Simulation summary

Ba2OS (space group Pmn21, #31)
functional: HSE06
calculated direct band gap: 3.26 eV
calculated band gap with SOC: 3.24 eV